DFT results

monoclinic In2Sn5Bi2 (C2/m, No. 12) by r²SCAN+rVV10 → interband ε2 (3 eV) 11, interband ε2 (5 eV) 2.0
monoclinic MgCoCuZn2As3 (P2_1/m, No. 11) by r²SCAN+rVV10 → net magnetic moment 0.0 μB per atom
ThRh4B4 (P42/nmc), (100) surface, ending in half a plane of Rh over B by r2SCAN → surface energy 2.2 J/m²
tetragonal TiAgZnIn (P4mm, No. 99) by r2SCAN → states at the Fermi level 0.31 per eV per atom